Calculated properties

HSE06 predicts that In₄BP₅ [No. 160] has a volume of the conventional unit cell (hexagonal axes, Z = 3) of 687.3 Å³. PBE gives CdZn₃Se₂STe [No. 35] a volume of the conventional unit cell (32 atoms) of 818.3 Å³. PBEsol gives B1 NbC a volume of the conventional unit cell of 88.03 Å³ and a number of formula units Z of 4. PET-OMAD-S (machine-learned potential) predicts that AgPb₂ [No. 191] has a volume of the conventional unit cell of 79.67 Å³, a number of formula units Z of 1 and a volume per atom of 26.56 Å³. PBEsol predicts that HfMnRhCu [P-42m] has a volume of the conventional unit cell of 235.9 Å³ and a number of atoms in the cell of 16. PBE gives Ni9Pt2Pd [P4/mmm] a volume of the conventional unit cell (Z = 1) of 146.0 Å³. PBEsol gives CaScPO [No. 51] a volume of the conventional unit cell (Z = 2) of 153.6 Å³ and a volume per atom of 19.20 Å³. optB88-vdW predicts that CsRb₃H₄ [No. 221] has a volume of the conventional unit cell of 224.6 Å³, a number of atoms in the cell of 8 and a volume per atom of 28.07 Å³.